## Al4SbP3 (space group P21)
GFN1-xTB (tight binding) results
volume of the unit cell (16 atoms): 321.8 Å³

## Cu1 S1 Sb1 (space group Pnma)
DFT-r2SCAN results
volume of the unit cell: 269.6 Å³
number of formula units Z: 4

## Ag4 Cd8 In4 Se15 Te1 (space group Pm)
HSEsol results
volume of the unit cell: 892.2 Å³
number of formula units Z: 1

## cubic potassium hexabromoiridate(IV)
DFT-r2SCAN results
volume of the unit cell: 1091 Å³
number of formula units Z: 4
volume per atom: 30.31 Å³

## Hf1 O4 Zr1 (space group P$\bar{4}$m2)
DFT-PBE results
volume of the unit cell: 68.63 Å³
number of atoms in the cell: 6
volume per atom: 11.44 Å³

## Co2 Mn1 Sb2 Ta1 (space group I$\bar{4}$2d)
DFT-r2SCAN results
volume of the unit cell (Z = 4): 410.4 Å³
volume per atom: 17.10 Å³

## tin monoxide (space group Pmn2$_{1}$)
optB86b-vdW results
remark: doubtful
volume of the unit cell (4 atoms): 73.27 Å³

## Hf1 S10 Sn4 (space group C2/m)
rVV10 results
volume of the unit cell: 705.9 Å³
number of atoms in the cell: 30
volume per atom: 23.53 Å³

## Rb1 Se3 Ta1 (space group Cmc2$_{1}$)
r2SCAN+rVV10 results
volume of the unit cell: 567.6 Å³
number of atoms in the cell: 20

## Co1 Ge4 Ir1 Ni2 (space group Pm)
DFT-PBE results
volume of the unit cell (8 atoms): 114.8 Å³
volume per atom: 14.36 Å³

## Al4 Ir1 Pr1 Si2 (space group P4/mmm)
DFT-PBE results
volume of the unit cell (Z = 1): 146.9 Å³
volume per atom: 18.36 Å³

## As5 Ga5 Na6 O3 (space group R3m)
DFT-r2SCAN results
volume of the unit cell (hexagonal axes): 1081 Å³
number of atoms in the cell: 57
volume per atom: 18.96 Å³

## Mo2 N3 Ta1 (space group R32)
r2SCAN+SOC results
volume of the unit cell (hexagonal axes): 185.8 Å³
number of formula units Z: 3
volume per atom: 10.32 Å³

## Ag1 Ga1 Mn1 O4 (space group Cmcm)
PBE+U results
volume of the unit cell (Z = 4): 340.8 Å³

## Au1 O2 Sr1 (space group R$\bar{3}$m)
TM results
volume of the unit cell (hexagonal axes, 12 atoms): 238.2 Å³

## Ga2 Se5 (space group I4/m)
DFT-HSE06 results
volume of the unit cell (14 atoms): 358.8 Å³

## N2 Nb1 V1 (space group Pmc2$_{1}$)
SevenNet-0 (machine-learned potential) results
volume of the unit cell: 81.02 Å³
number of atoms in the cell: 8
volume per atom: 10.13 Å³

## AlIn3 (space group Pm-3m)
DFT-r2SCAN results
volume of the unit cell: 96.40 Å³
number of formula units Z: 1
volume per atom: 24.10 Å³

## Mg2 S3 Sr1 (space group P$\bar{3}$m1)
DFT (LDA) results
volume of the unit cell: 118.1 Å³
number of formula units Z: 1

## La1 Ni4 Sb4 Tb1 (space group P4mm)
DFT-r2SCAN results
volume of the unit cell: 197.3 Å³
number of formula units Z: 1

## C1 Hg1 Sc3 (space group Pm$\bar{3}$m)
DFT-r2SCAN results
volume of the unit cell: 92.25 Å³
number of formula units Z: 1

## Er1 Ir1 Si3 (space group I4mm)
PET-OMat-S (machine-learned potential) results
volume of the unit cell: 170.6 Å³
number of formula units Z: 2

## TiTa2Nb3 (space group C2/m)
DFT-r2SCAN results
volume of the unit cell (24 atoms): 428.2 Å³

## Bi2 Ge1 S2 Te2 (space group Imm2)
DFT-PBE results
volume of the unit cell (14 atoms): 434.7 Å³

## Pt1 Se1 (space group P6$_{3}$/mmc)
PET-MAD-S 1.6 (machine-learned potential) results
volume of the unit cell (Z = 2): 75.26 Å³

## aluminum tetraoxycarbide (space group Cmc2$_{1}$)
DFT-HSE06 results
volume of the unit cell: 446.0 Å³
number of atoms in the cell: 36
volume per atom: 12.39 Å³

## AgPdCrF6 (space group R3)
DFT-PBE results
volume of the unit cell (hexagonal axes): 390.7 Å³
number of atoms in the cell: 27

## Bi1 Cs1 Na2 Se4 (space group I$\bar{4}$2m)
DFT-PBEsol results
volume of the unit cell (Z = 2): 538.4 Å³

## orthorhombic copper(II) selenide
DFT-r2SCAN results
volume of the unit cell (24 atoms): 472.1 Å³

## Au2 Bi4 Pd9 (space group P$\bar{3}$m1)
DFT-r2SCAN results
volume of the unit cell (Z = 1): 275.4 Å³

## Ge2 Nb3 Si1 Ti3 (space group P$\bar{6}$2m)
PET-OMAD-S (machine-learned potential) results
volume of the unit cell (Z = 1): 143.6 Å³
volume per atom: 15.96 Å³

## Al1 Ga3 N3 P3 Sc2 (space group Cm)
DFT-PBEsol results
volume of the unit cell (Z = 2): 381.7 Å³